r2SCAN+rVV10 run on Sm2O2Se(01-11) (P-3m1) covered by FePt(001) (P4/mmm) (remark: this method failed a lab check: work of separation) finished: work of separation = 1.49 J/m²
HSE06 run on tetragonal germania, O vacancy next to an As atom occupying a Ge lattice site (V_O–As_Ge) finished: metastable transition level above valence band (+3/+2) = 1.65 eV, metastable transition level below conduction band (+3/+2) = 2.09 eV, metastable transition level above valence band (+2/+1) = 1.34 eV, metastable transition level below conduction band (+2/+1) = 2.40 eV, metastable transition level above valence band (+1/0) = 3.66 eV, metastable transition level below conduction band (+1/0) = 0.08 eV
r2SCAN+rVV10 run on LaHf4Se8 (R-3m) finished: absorption of a small sphere in water (400 to 700 nm) = 15 μm²/μm³, absorption of a small sphere in water (700 to 1350 nm) = 14 μm²/μm³
r²SCAN run on CaMg(SO4)2 (P-3m1) finished: bulk modulus = 82 GPa
r²SCAN run on La2Rh2SiGeN2 (Imma), at 2.5 GPa finished: lattice constant a = 5.628 Å, lattice constant b = 5.641 Å, lattice constant c = 16.73 Å, density = 7.657 g/cm³, mean distance to the nearest neighbour = 2.095 Å, shortest distance from Si to its first shell of neighbours = 1.761 Å
HSE12s run on Ga3BPAs2Sb (P1) finished: theoretical smallest direct gap = 1.110 eV
r2SCAN+rVV10 with HSE06 band edges run on 1L-Ca(OH)2/1L-PtS2 (remark: this method failed a lab check: barrier for holes) finished: hole barrier from the lower sheet into the upper = -0.683 eV
HSEsol run on PtNi2Si4 (R-3m), at 3 GPa finished: density of states within about 0.2 eV of the Fermi level = 0.204 states/eV per atom
r²SCAN run on Ti3SiO (Cmcm) finished: plasma energy = 3.1 eV, root mean square Fermi speed = 0.36 ×10⁶ m/s, coupling weighted logarithmic mean phonon energy = 30 meV, coupling weighted root mean square phonon energy = 36 meV, lambda times mean square phonon energy = 330 meV², phonon energy below which half of lambda lies = 30 meV
r2SCAN+rVV10 with HSE06 band edges run on chalcopyrite MgSnSb2, Nb atom occupying a Sn lattice site (Nb_Sn), in the growth that favours it most finished: formation energy with Fermi level at valence band top (charge +1) = 2.23 eV, formation energy with Fermi level at valence band top (charge 0) = 2.41 eV, formation energy with Fermi level at valence band top (charge -1) = 3.11 eV, formation energy with Fermi level at valence band top (charge -2) = 4.59 eV
r2SCAN+rVV10 shifted to the HSE06 gap run on NaTlBeCl4 (P2_1/m) finished: onset of direct absorption at 1 per μm = 5.88 eV, theoretical onset above band gap = 0.47 eV, onset of direct absorption at 10 per μm = 6.03 eV, direct absorption at 589 nm = 0.00 per μm, efficiency of an ideal solar cell 0.5 μm thick by direct absorption = 0.0 %
a dielectric-dependent hybrid + spin-orbit coupling run on SrHf0.5Sn0.5O3/Sr0.5Pb0.5HfO3, strained to Sr0.5Pb0.5HfO3 (001) (remark: this method failed a lab check: barrier for electrons) finished: electron barrier from the first layer into the second = -0.998 eV
r²SCAN run on Fe3Pt (Immm) finished: energy of formation = -0.18 eV/atom
r²SCAN run on Li3Mn3Sn2 (Cmmm) finished: energy of formation = -0.21 eV/atom
r2SCAN+rVV10 run on Fm-3m BaF2(110) on R-3m RbTbS2(10-14) finished: work of separation = 0.771 J/m², shortest distance across = 2.25 Å, interface dipole = -1.30 eV
HSE06 run on ordered MgTe0.375Se0.625 (Cm) finished: theoretical smallest direct gap = 2.612 eV, hole mass (harmonic mean over directions) = 0.476 m_e